Compound; Space group; System; Theory; Remark; Result
monoclinic C1 Cu1 Li1 O3; P21/c, No. 14; fluorine substituting for oxygen (FO), 4e site (0.15, 0.24, 0.45); r²SCAN with HSE06 band edges; -; "unpaired electron number in the q = +1 state 0.00; unpaired electron number in the q = 0 state 1; unpaired electron number in the q = -1 state 0.00"
orthorhombic ScTaO4 (scandium tantalate); Pnc2, No. 30; fluorine substituting for oxygen (FO), Wyckoff site 4c, atomic coordinates 0.19, 0.21, 0.29; r²SCAN with HSE06 band edges; further charges may be stable; "unpaired electron number in the q = +1 state 0.00; unpaired electron number in the q = 0 state 1"
triclinic C21H14BrClN2; P-1, No. 2; oxygen substituting for chlorine (OCl); r²SCAN+rVV10 with HSE06 band edges; -; "unpaired electron number in the q = 0 state 1; unpaired electron number in the q = -1 state 0.00"
tetragonal KCdSb (potassium cadmium antimonide); P4/nmm, No. 129; antimony self-interstitial (Sb_i); r²SCAN+rVV10 with HSE06 band edges; -; "unpaired electron number in the q = +1 state 0.00; unpaired electron number in the q = 0 state 1"
clinopyroxene MgGeO3; C2/c; N on O's site, site 8f at 0.14 0.43 0.6; r²SCAN with HSE06 band edges; -; "unpaired electron number in the q = +1 state 0.00; unpaired electron number in the q = 0 state 1; unpaired electron number in the q = -1 state 0.00"
tetragonal BaCaTe4 (barium calcium telluride); P4/nbm, No. 125; selenium substituting for tellurium (SeTe); r²SCAN+rVV10 with HSE06 band edges; -; "unpaired electron number in the q = 0 state 0.00; unpaired electron number in the q = -1 state 1"
Sr6ScAl(BO3)6; R-3; Mg on Sc's site; r²SCAN with HSE06 band edges; further charges may be stable; "unpaired electron number in the q = 0 state 1; unpaired electron number in the q = -1 state 0.00"
1T-HfS2; P-3m1; Ta on Hf's site; r²SCAN+rVV10 with HSE06 band edges; -; "unpaired electron number in the q = +1 state 0.00; unpaired electron number in the q = 0 state 1; unpaired electron number in the q = -1 state 0.00"
Hf3Ni4Bi4; I-42m; Bi vacancy, site 4e at 0 0 0.27; r²SCAN with HSE06 band edges; further charges may be stable; "unpaired electron number in the q = +1 state 0.00; unpaired electron number in the q = 0 state 1"
orthorhombic WMoS4 (tungsten molybdenum sulfide); Cmm2, No. 35; rhenium substituting for molybdenum (ReMo); r²SCAN+rVV10 with HSE06 band edges; -; "unpaired electron number in the q = +1 state 0.00; unpaired electron number in the q = 0 state 1"